First-principles data

At the DD-RSH-CAM level, the S_P defect in AlPSi (#156) (site 1b at 1/3 2/3 0.09) shows a (+/0) CTL above the VBM of 1.68 eV and a (+/0) CTL below the CBM of 0.04 eV.
According to r2SCAN+U, Mn2O6SnZn (#146) has a total magnetic moment per atom of 0.80 μ_B/atom.